Computed values

[DFT (r2SCAN)] Fe4Ni5 in I4/mmm, (109) surface: electron work function = 4.91 eV